Computed values

Calculations on monoclinic Ca4SiN4 (No. 14) (at 600 K) with r²SCAN yield a single-grain lattice thermal conductivity κl (a axis, 100 nm grain) of 2.1 W/(m K), a lattice thermal conductivity along the b axis within a single 100 nm grain of 1.7 W/(m K) and a grain-interior phonon thermal conductivity parallel to c at 100 nm grain size of 1.6 W/(m K).

Calculations on hexagonal Na6CoSe4 (No. 186) (at 300 K) with r²SCAN yield a single-grain lattice thermal conductivity κl (a axis, 100 nm grain) of 0.84 W/(m K), a lattice thermal conductivity along the b axis within a single 100 nm grain of 0.84 W/(m K) and a grain-interior phonon thermal conductivity parallel to c at 100 nm grain size of 0.94 W/(m K).

Calculations on Ca3VN3 (Cmcm) (at 600 K) with r²SCAN yield a single-grain lattice thermal conductivity κl (a axis, 100 nm grain) of 2.6 W/(m K), a lattice thermal conductivity along the b axis within a single 100 nm grain of 3.0 W/(m K) and a grain-interior phonon thermal conductivity parallel to c at 100 nm grain size of 3.5 W/(m K).

Calculations on trigonal BaGeTeO6 (No. 163) (at 600 K) with r²SCAN yield a single-grain lattice thermal conductivity κl (a axis, 100 nm grain) of 4.2 W/(m K), a lattice thermal conductivity along the b axis within a single 100 nm grain of 4.2 W/(m K) and a grain-interior phonon thermal conductivity parallel to c at 100 nm grain size of 1.7 W/(m K).

With r2SCAN+rVV10, we obtain for Tl2MnGeTe4 (I-42m) (at 300 K) a single-grain lattice thermal conductivity κl (a axis, 100 nm grain) of 0.21 W/(m K), a lattice thermal conductivity along the b axis within a single 100 nm grain of 0.21 W/(m K) and a grain-interior phonon thermal conductivity parallel to c at 100 nm grain size of 0.56 W/(m K).

Calculations on tetragonal V3As2O9 (No. 100) (at 300 K) with r2SCAN+U+rVV10 yield a single-grain lattice thermal conductivity κl (a axis, 100 nm grain) of 5.0 W/(m K), a lattice thermal conductivity along the b axis within a single 100 nm grain of 5.0 W/(m K) and a grain-interior phonon thermal conductivity parallel to c at 100 nm grain size of 2.8 W/(m K).

Calculations on BaW2TeO9 (P21) (at 300 K) with r²SCAN yield a single-grain lattice thermal conductivity κl (a axis, 100 nm grain) of 1.1 W/(m K), a lattice thermal conductivity along the b axis within a single 100 nm grain of 1.2 W/(m K) and a grain-interior phonon thermal conductivity parallel to c at 100 nm grain size of 0.82 W/(m K).

With r²SCAN, we obtain for Ag2Cr2SnS6 (C2/m) (at 300 K) a single-grain lattice thermal conductivity κl (a axis, 100 nm grain) of 3.8 W/(m K), a lattice thermal conductivity along the b axis within a single 100 nm grain of 3.3 W/(m K) and a grain-interior phonon thermal conductivity parallel to c at 100 nm grain size of 3.5 W/(m K).

With r²SCAN, we obtain for monoclinic Ca5As4P4 (No. 12) (at 600 K) a single-grain lattice thermal conductivity κl (a axis, 100 nm grain) of 1.3 W/(m K), a lattice thermal conductivity along the b axis within a single 100 nm grain of 1.2 W/(m K) and a grain-interior phonon thermal conductivity parallel to c at 100 nm grain size of 1.5 W/(m K).

Calculations on monoclinic CuCdAlS3 (No. 8) (at 600 K) with r²SCAN yield a single-grain lattice thermal conductivity κl (a axis, 100 nm grain) of 1.2 W/(m K), a lattice thermal conductivity along the b axis within a single 100 nm grain of 2.1 W/(m K) and a grain-interior phonon thermal conductivity parallel to c at 100 nm grain size of 1.1 W/(m K).

With r2SCAN+U, we obtain for monoclinic SrMn3(P2O7)2 (No. 14) (at 300 K) a single-grain lattice thermal conductivity κl (a axis, 100 nm grain) of 2.0 W/(m K), a lattice thermal conductivity along the b axis within a single 100 nm grain of 1.8 W/(m K) and a grain-interior phonon thermal conductivity parallel to c at 100 nm grain size of 2.0 W/(m K).

Calculations on Ba5P2O2 (Ima2) (at 300 K) with r2SCAN+rVV10 yield a single-grain lattice thermal conductivity κl (a axis, 100 nm grain) of 0.48 W/(m K), a lattice thermal conductivity along the b axis within a single 100 nm grain of 0.81 W/(m K) and a grain-interior phonon thermal conductivity parallel to c at 100 nm grain size of 0.78 W/(m K).

With r²SCAN, we obtain for NaSr2PuO6 (P21/c) (at 300 K) a single-grain lattice thermal conductivity κl (a axis, 100 nm grain) of 1.9 W/(m K), a lattice thermal conductivity along the b axis within a single 100 nm grain of 1.7 W/(m K) and a grain-interior phonon thermal conductivity parallel to c at 100 nm grain size of 1.8 W/(m K).

With r²SCAN, we obtain for rhombohedral Mg2Al3TiS8 (No. 166) (at 300 K) a single-grain lattice thermal conductivity κl (a axis, 100 nm grain) of 4.7 W/(m K), a lattice thermal conductivity along the b axis within a single 100 nm grain of 4.7 W/(m K) and a grain-interior phonon thermal conductivity parallel to c at 100 nm grain size of 4.5 W/(m K).

Calculations on monoclinic MgTi2O5 (No. 15) (at 300 K) with r²SCAN yield a single-grain lattice thermal conductivity κl (a axis, 100 nm grain) of 4.9 W/(m K), a lattice thermal conductivity along the b axis within a single 100 nm grain of 4.8 W/(m K) and a grain-interior phonon thermal conductivity parallel to c at 100 nm grain size of 6.4 W/(m K).

With r2SCAN+rVV10, we obtain for hexagonal In2S3 (No. 169) (at 300 K) a single-grain lattice thermal conductivity κl (a axis, 100 nm grain) of 1.1 W/(m K), a lattice thermal conductivity along the b axis within a single 100 nm grain of 1.1 W/(m K) and a grain-interior phonon thermal conductivity parallel to c at 100 nm grain size of 1.3 W/(m K).

Calculations on tetragonal SmAsO4 (No. 141) (at 300 K) with r²SCAN yield a single-grain lattice thermal conductivity κl (a axis, 100 nm grain) of 6.4 W/(m K), a lattice thermal conductivity along the b axis within a single 100 nm grain of 6.4 W/(m K) and a grain-interior phonon thermal conductivity parallel to c at 100 nm grain size of 8.2 W/(m K).

With r2SCAN+U, we obtain for NbVO4 (C2/m) (at 300 K) a single-grain lattice thermal conductivity κl (a axis, 100 nm grain) of 6.4 W/(m K), a lattice thermal conductivity along the b axis within a single 100 nm grain of 12 W/(m K) and a grain-interior phonon thermal conductivity parallel to c at 100 nm grain size of 6.3 W/(m K).

Calculations on trigonal SrRhRuO6 (No. 149) (at 300 K) with r²SCAN yield a single-grain lattice thermal conductivity κl (a axis, 100 nm grain) of 5.4 W/(m K), a lattice thermal conductivity along the b axis within a single 100 nm grain of 5.4 W/(m K) and a grain-interior phonon thermal conductivity parallel to c at 100 nm grain size of 2.1 W/(m K).

Calculations on orthorhombic Y4O4S3 (No. 38) (at 600 K) with r²SCAN yield a single-grain lattice thermal conductivity κl (a axis, 100 nm grain) of 3.4 W/(m K), a lattice thermal conductivity along the b axis within a single 100 nm grain of 4.0 W/(m K) and a grain-interior phonon thermal conductivity parallel to c at 100 nm grain size of 1.4 W/(m K).

Calculations on monoclinic Cu2ZnSnSe3S (No. 8) (at 300 K) with r²SCAN yield a single-grain lattice thermal conductivity κl (a axis, 100 nm grain) of 2.9 W/(m K), a lattice thermal conductivity along the b axis within a single 100 nm grain of 2.9 W/(m K) and a grain-interior phonon thermal conductivity parallel to c at 100 nm grain size of 2.4 W/(m K).

With r²SCAN, we obtain for BaLa2IrO6(O2) (P2/m) (at 600 K) a single-grain lattice thermal conductivity κl (a axis, 100 nm grain) of 1.5 W/(m K), a lattice thermal conductivity along the b axis within a single 100 nm grain of 1.9 W/(m K) and a grain-interior phonon thermal conductivity parallel to c at 100 nm grain size of 1.2 W/(m K).

Calculations on tetragonal AgInSiSe4 (No. 82) (at 300 K) with r2SCAN+rVV10 yield a single-grain lattice thermal conductivity κl (a axis, 100 nm grain) of 1.2 W/(m K), a lattice thermal conductivity along the b axis within a single 100 nm grain of 1.2 W/(m K) and a grain-interior phonon thermal conductivity parallel to c at 100 nm grain size of 1.1 W/(m K).

With r²SCAN, we obtain for β-FeP4 (No. 15) (at 600 K) a single-grain lattice thermal conductivity κl (a axis, 100 nm grain) of 16 W/(m K), a lattice thermal conductivity along the b axis within a single 100 nm grain of 13 W/(m K) and a grain-interior phonon thermal conductivity parallel to c at 100 nm grain size of 12 W/(m K).

Calculations on betaI-Li2CoSiO4 (at 300 K) with r2SCAN+U yield a single-grain lattice thermal conductivity κl (a axis, 100 nm grain) of 5.3 W/(m K), a lattice thermal conductivity along the b axis within a single 100 nm grain of 5.8 W/(m K) and a grain-interior phonon thermal conductivity parallel to c at 100 nm grain size of 7.0 W/(m K).

With r2SCAN+rVV10, we obtain for Ba3In2P4 (C2/c) (at 600 K) a single-grain lattice thermal conductivity κl (a axis, 100 nm grain) of 0.68 W/(m K), a lattice thermal conductivity along the b axis within a single 100 nm grain of 0.71 W/(m K) and a grain-interior phonon thermal conductivity parallel to c at 100 nm grain size of 0.61 W/(m K).

With r2SCAN+U, we obtain for tetragonal BiCrWO6 (No. 102) (at 600 K) a single-grain lattice thermal conductivity κl (a axis, 100 nm grain) of 2.3 W/(m K), a lattice thermal conductivity along the b axis within a single 100 nm grain of 2.3 W/(m K) and a grain-interior phonon thermal conductivity parallel to c at 100 nm grain size of 1.7 W/(m K).

With r2SCAN+U, we obtain for NiMnF6 (R-3) (at 600 K) a single-grain lattice thermal conductivity κl (a axis, 100 nm grain) of 3.3 W/(m K), a lattice thermal conductivity along the b axis within a single 100 nm grain of 3.3 W/(m K) and a grain-interior phonon thermal conductivity parallel to c at 100 nm grain size of 4.5 W/(m K).

Calculations on Sr3CaMn2O5S2 (I-4m2) (at 600 K) with r²SCAN yield a single-grain lattice thermal conductivity κl (a axis, 100 nm grain) of 2.4 W/(m K), a lattice thermal conductivity along the b axis within a single 100 nm grain of 2.4 W/(m K) and a grain-interior phonon thermal conductivity parallel to c at 100 nm grain size of 0.78 W/(m K).

With r²SCAN, we obtain for orthorhombic LiZnPO4 (No. 33) (at 300 K) a single-grain lattice thermal conductivity κl (a axis, 100 nm grain) of 3.5 W/(m K), a lattice thermal conductivity along the b axis within a single 100 nm grain of 4.5 W/(m K) and a grain-interior phonon thermal conductivity parallel to c at 100 nm grain size of 3.8 W/(m K).

With r²SCAN, we obtain for orthorhombic BaAlH5 (No. 33) (at 300 K) a single-grain lattice thermal conductivity κl (a axis, 100 nm grain) of 1.7 W/(m K), a lattice thermal conductivity along the b axis within a single 100 nm grain of 1.6 W/(m K) and a grain-interior phonon thermal conductivity parallel to c at 100 nm grain size of 2.1 W/(m K).

With r2SCAN+rVV10, we obtain for monoclinic Cu2CdGeTe2Se2 (No. 5) (at 300 K) a single-grain lattice thermal conductivity κl (a axis, 100 nm grain) of 1.7 W/(m K), a lattice thermal conductivity along the b axis within a single 100 nm grain of 2.0 W/(m K) and a grain-interior phonon thermal conductivity parallel to c at 100 nm grain size of 2.1 W/(m K).